{"compound": "AuSeTe", "space_group": "P2/c, No. 13", "method": "r2SCAN+rVV10", "volume-normalized absorption cross section of a small nanosphere in water (400–700 nm) [μm²/μm³]": 18, "volume-normalized absorption cross section of a small nanosphere in water (700–1350 nm) [μm²/μm³]": 3.0}
{"compound": "Ag2IrY3", "space_group": "Cmmm, No. 65", "method": "DFT (r2SCAN)", "volume-normalized absorption cross section of a small nanosphere in water (400–700 nm) [μm²/μm³]": 26, "volume-normalized absorption cross section of a small nanosphere in water (700–1350 nm) [μm²/μm³]": 8.8}
{"compound": "La3RuGa3Ge2", "space_group": "P-62m", "method": "DFT (r2SCAN)", "volume-normalized absorption cross section of a small nanosphere in water (400–700 nm) [μm²/μm³]": 9.4, "volume-normalized absorption cross section of a small nanosphere in water (700–1350 nm) [μm²/μm³]": 3.7}
{"compound": "MnFe", "space_group": "Imma", "method": "DFT (r2SCAN)", "volume-normalized absorption cross section of a small nanosphere in water (400–700 nm) [μm²/μm³]": 14, "volume-normalized absorption cross section of a small nanosphere in water (700–1350 nm) [μm²/μm³]": 3.9}
{"compound": "MoNi9In2", "space_group": "P4/mmm", "method": "DFT (r2SCAN)", "volume-normalized absorption cross section of a small nanosphere in water (400–700 nm) [μm²/μm³]": 13, "volume-normalized absorption cross section of a small nanosphere in water (700–1350 nm) [μm²/μm³]": 2.8}
{"compound": "AuCu2Si", "space_group": "Pmmm, No. 47", "method": "DFT (r2SCAN)", "volume-normalized absorption cross section of a small nanosphere in water (400–700 nm) [μm²/μm³]": 17, "volume-normalized absorption cross section of a small nanosphere in water (700–1350 nm) [μm²/μm³]": 2.7}
{"compound": "CaLa6Zn5", "space_group": "Cmmm, No. 65", "method": "DFT (r2SCAN)", "volume-normalized absorption cross section of a small nanosphere in water (400–700 nm) [μm²/μm³]": 20, "volume-normalized absorption cross section of a small nanosphere in water (700–1350 nm) [μm²/μm³]": 4.4}
{"compound": "Au4Sc2Zn2Zr", "space_group": "Amm2, No. 38", "method": "DFT (r2SCAN)", "volume-normalized absorption cross section of a small nanosphere in water (400–700 nm) [μm²/μm³]": 18, "volume-normalized absorption cross section of a small nanosphere in water (700–1350 nm) [μm²/μm³]": 5.8}
{"compound": "Ca4Ge6Pt7", "space_group": "Im-3m, No. 229", "method": "DFT (r2SCAN)", "volume-normalized absorption cross section of a small nanosphere in water (400–700 nm) [μm²/μm³]": 20, "volume-normalized absorption cross section of a small nanosphere in water (700–1350 nm) [μm²/μm³]": 5.3}
{"compound": "inverse Heusler Fe2NiSi", "method": "DFT (r2SCAN)", "volume-normalized absorption cross section of a small nanosphere in water (400–700 nm) [μm²/μm³]": 16, "volume-normalized absorption cross section of a small nanosphere in water (700–1350 nm) [μm²/μm³]": 7.0}
{"compound": "Ca2IrRhSi2", "space_group": "Ibam, No. 72", "method": "DFT (r2SCAN)", "volume-normalized absorption cross section of a small nanosphere in water (400–700 nm) [μm²/μm³]": 23, "volume-normalized absorption cross section of a small nanosphere in water (700–1350 nm) [μm²/μm³]": 6.1}
{"compound": "TaWB3", "space_group": "Cmcm", "method": "DFT (r2SCAN)", "volume-normalized absorption cross section of a small nanosphere in water (400–700 nm) [μm²/μm³]": 14, "volume-normalized absorption cross section of a small nanosphere in water (700–1350 nm) [μm²/μm³]": 2.8}
{"compound": "Bi2PdSr", "space_group": "P4/nmm, No. 129", "method": "r2SCAN+rVV10", "volume-normalized absorption cross section of a small nanosphere in water (400–700 nm) [μm²/μm³]": 32, "volume-normalized absorption cross section of a small nanosphere in water (700–1350 nm) [μm²/μm³]": 5.4}
{"compound": "P4Pd", "space_group": "P21/c, No. 14", "method": "DFT (r2SCAN)", "volume-normalized absorption cross section of a small nanosphere in water (400–700 nm) [μm²/μm³]": 12, "volume-normalized absorption cross section of a small nanosphere in water (700–1350 nm) [μm²/μm³]": 9.3}
{"compound": "Ca2PdSr", "space_group": "Pnma, No. 62", "method": "DFT (r2SCAN)", "volume-normalized absorption cross section of a small nanosphere in water (400–700 nm) [μm²/μm³]": 50, "volume-normalized absorption cross section of a small nanosphere in water (700–1350 nm) [μm²/μm³]": 6.7}
{"compound": "AlMn2Pt", "space_group": "I-4m2, No. 119", "method": "DFT (r2SCAN)", "volume-normalized absorption cross section of a small nanosphere in water (400–700 nm) [μm²/μm³]": 12, "volume-normalized absorption cross section of a small nanosphere in water (700–1350 nm) [μm²/μm³]": 3.8}
{"compound": "Al4Cu8Zn", "space_group": "Pmm2, No. 25", "method": "DFT (r2SCAN)", "volume-normalized absorption cross section of a small nanosphere in water (400–700 nm) [μm²/μm³]": 14, "volume-normalized absorption cross section of a small nanosphere in water (700–1350 nm) [μm²/μm³]": 3.5}
{"compound": "Nb7S8", "space_group": "P3m1, No. 156", "method": "DFT (r2SCAN)", "volume-normalized absorption cross section of a small nanosphere in water (400–700 nm) [μm²/μm³]": 14, "volume-normalized absorption cross section of a small nanosphere in water (700–1350 nm) [μm²/μm³]": 5.6}
{"compound": "ThPt4Ge12", "space_group": "Im-3", "method": "DFT (r2SCAN)", "volume-normalized absorption cross section of a small nanosphere in water (400–700 nm) [μm²/μm³]": 9.9, "volume-normalized absorption cross section of a small nanosphere in water (700–1350 nm) [μm²/μm³]": 6.3}
{"compound": "ScTiRhPt", "space_group": "F-43m", "method": "DFT (r2SCAN)", "volume-normalized absorption cross section of a small nanosphere in water (400–700 nm) [μm²/μm³]": 19, "volume-normalized absorption cross section of a small nanosphere in water (700–1350 nm) [μm²/μm³]": 5.9}
{"compound": "Os2Pr", "space_group": "Fd-3m, No. 227", "method": "DFT (r2SCAN)", "volume-normalized absorption cross section of a small nanosphere in water (400–700 nm) [μm²/μm³]": 9.9, "volume-normalized absorption cross section of a small nanosphere in water (700–1350 nm) [μm²/μm³]": 2.5}
{"compound": "La2Pt4Si3Zn", "space_group": "P-4m2, No. 115", "method": "DFT (r2SCAN)", "volume-normalized absorption cross section of a small nanosphere in water (400–700 nm) [μm²/μm³]": 21, "volume-normalized absorption cross section of a small nanosphere in water (700–1350 nm) [μm²/μm³]": 7.1}
{"compound": "NiPtRh", "space_group": "Cmcm, No. 63", "method": "DFT (r2SCAN)", "volume-normalized absorption cross section of a small nanosphere in water (400–700 nm) [μm²/μm³]": 11, "volume-normalized absorption cross section of a small nanosphere in water (700–1350 nm) [μm²/μm³]": 2.4}
{"compound": "La4SSiTe2", "space_group": "P2/m, No. 10", "method": "r2SCAN+rVV10", "volume-normalized absorption cross section of a small nanosphere in water (400–700 nm) [μm²/μm³]": 14, "volume-normalized absorption cross section of a small nanosphere in water (700–1350 nm) [μm²/μm³]": 14}
{"compound": "CuRbSSe2Ti", "space_group": "Cmcm, No. 63", "method": "DFT (r2SCAN)", "volume-normalized absorption cross section of a small nanosphere in water (400–700 nm) [μm²/μm³]": 18, "volume-normalized absorption cross section of a small nanosphere in water (700–1350 nm) [μm²/μm³]": 4.5}
{"compound": "CoNi9Zn2", "space_group": "P4/mmm, No. 123", "method": "DFT (r2SCAN)", "volume-normalized absorption cross section of a small nanosphere in water (400–700 nm) [μm²/μm³]": 16, "volume-normalized absorption cross section of a small nanosphere in water (700–1350 nm) [μm²/μm³]": 3.1}
{"compound": "Ba5Cl5Sn", "space_group": "C2/m, No. 12", "method": "r2SCAN+rVV10", "volume-normalized absorption cross section of a small nanosphere in water (400–700 nm) [μm²/μm³]": 18, "volume-normalized absorption cross section of a small nanosphere in water (700–1350 nm) [μm²/μm³]": 10}
{"compound": "TiFe6Al", "space_group": "P4/mmm", "method": "DFT (r2SCAN)", "volume-normalized absorption cross section of a small nanosphere in water (400–700 nm) [μm²/μm³]": 13, "volume-normalized absorption cross section of a small nanosphere in water (700–1350 nm) [μm²/μm³]": 3.9}
{"compound": "C2GaSbZr4", "space_group": "P-6m2, No. 187", "method": "DFT (r2SCAN)", "volume-normalized absorption cross section of a small nanosphere in water (400–700 nm) [μm²/μm³]": 18, "volume-normalized absorption cross section of a small nanosphere in water (700–1350 nm) [μm²/μm³]": 5.5}
{"compound": "Mg4Au2Zn", "space_group": "R-3m", "method": "DFT (r2SCAN)", "volume-normalized absorption cross section of a small nanosphere in water (400–700 nm) [μm²/μm³]": 11, "volume-normalized absorption cross section of a small nanosphere in water (700–1350 nm) [μm²/μm³]": 3.2}
{"compound": "Al3Ca2Rh", "space_group": "R-3m, No. 166", "method": "DFT (r2SCAN)", "volume-normalized absorption cross section of a small nanosphere in water (400–700 nm) [μm²/μm³]": 24, "volume-normalized absorption cross section of a small nanosphere in water (700–1350 nm) [μm²/μm³]": 5.6}
{"compound": "Au9In2La3", "space_group": "Immm, No. 71", "method": "DFT (r2SCAN)", "volume-normalized absorption cross section of a small nanosphere in water (400–700 nm) [μm²/μm³]": 23, "volume-normalized absorption cross section of a small nanosphere in water (700–1350 nm) [μm²/μm³]": 4.5}